Calculations on K₂PtBr₄ in P4/mmm, tetragonal with r2SCAN+rVV10 yield a unit cell volume (Z = 1) of 227.2 Å³ and a volume per atom of 32.46 Å³.
With r2SCANh, we obtain for monoclinic InNbO₄ a unit cell volume (Z = 2) of 143.8 Å³.
With r2SCAN+rVV10, we obtain for chalcopyrite CuAlS2 in I-42d a unit-cell volume (Z = 4) of 290.4 Å³.
Calculations on In3WTe2 in I4/mmm with DFT-PBEsol yield a unit-cell volume (12 atoms) of 326.7 Å³.
With DFT-HSE06, we obtain for Sr₃Ga₃TaSi₂O₁₄ in P321, trigonal a unit cell volume (Z = 1) of 305.0 Å³.
Calculations on BaAl2SnO6 in I-42m with SevenNet-0 (machine-learned potential) yield a unit cell volume of 228.3 Å³ and a number of atoms in the cell of 20.
Calculations on Sr₄TeS₃ in Pm-3m, cubic with DFT-PBEsol yield a volume of the unit cell of 234.4 Å³ and a number of formula units Z of 1.
Calculations on Cu2MnAl Heusler alloy in Fm-3m with r2SCAN+D3 yield a unit cell volume of 202.1 Å³, a number of formula units Z of 4 and a volume per atom of 12.63 Å³.